Computed values

SnRhZr in #190 was studied in r²SCAN+DMFT at 600 K with a fixed double counting, where its minimum of the magnetic-ion character at the VBM and at the CBM (DMFT, 0 if gapless or if the gap is set by a wide band) equals 0.00 %.
Within r²SCAN, a neutral Te vacancy (V<sub>Te</sub>) in paratellurite (TeO<sub>2</sub>) (Te-rich growth conditions) is found to have an E<sub>f</sub> (unrelaxed) of 9.50 eV and a change in total magnetic moment of 2 Bohr magnetons.
In2Ga3 in Fdd2 was studied in r²SCAN, where its ρλ product along the least favorable axis equals 14.7 ×10⁻¹⁶ Ω m².
Within r²SCAN, AlCo<sub>4</sub>Nb in #216 (-1.5% uniaxial deformation along [001]) (remark: without LO-TO splitting) is found to have a top zone-centre optical mode of 403 cm^-1.
A neutral Mn vacancy (V<sub>Mn</sub>) in Sn<sub>4</sub>MnMg in #69 (supercell of 24 atoms) was studied in r²SCAN, where its mean density of states in a window of roughly ±0.4 eV centred on E<sub>F</sub> equals 0.483 states/eV per atom, its spin polarisation near the Fermi level equals -3.03 %, its net spin magnetic moment per cell equals 3.129 Bohr magnetons and its largest single-site spin moment (m<sub>max</sub>) equals 3.725 Bohr magnetons.
Conduction electrons in Bi<sub>2</sub>Sr<sub>3</sub>BaO in #107 was studied in HSE06 + SOC, where its 300 K Seebeck coefficient when doped to 1e+18 carriers per cubic centimeter equals -316 uV/K, its 300 K Seebeck coefficient when doped to 1e+19 carriers per cubic centimeter equals -140 uV/K and its 300 K Seebeck coefficient when doped to 1e+20 carriers per cubic centimeter equals -43 uV/K.
Within r²SCAN, Zr<sub>2</sub>Te in #12 is found to have a DOS at E<sub>F</sub> with SOC of 0.49 per eV per atom.
Within r²SCAN, GaSr in #63 is found to have an interband contribution to ε<sub>2</sub> at 0.5 eV of 24, an interband contribution to ε<sub>2</sub> at 0.75 eV of 17, an interband contribution to ε<sub>2</sub> at 1 eV of 14, an interband contribution to ε<sub>2</sub> at 1.25 eV of 18, an interband contribution to ε<sub>2</sub> at 1.5 eV of 18 and an interband contribution to ε<sub>2</sub> at 2 eV of 11.
wurtzite GeC in P63mc was studied in HSE06, where its V/N equals 11.8 Å³ per atom.
The (001) surface plane of InP in #136 (6.2 Å thin film) was studied in Vashishta (force field), where its specific surface energy equals 0.54 J/m². As measured, InP (F-43m) has a surface energy of 0.86 J/m² ((110) face, fracture surface energy).
Within r²SCAN+rVV10, CrFeRbTe<sub>3</sub> in #11 is found to have a net magnetization of 0.14 μB per atom.
Within r²SCAN, Sc<sub>4</sub>O<sub>5</sub> in #87 is found to have a formation enthalpy of -3.48 eV atom⁻¹.